DFT results

| formula | space group | theory | refractive index at 589 nm (across c) | refractive index at 589 nm (along c) |
|---|---|---|---|---|
| trigonal KMgNpCl6 | P-31c, no. 163 | r2SCAN+rVV10 shifted to the HSE06 gap | 1.68 | 1.63 |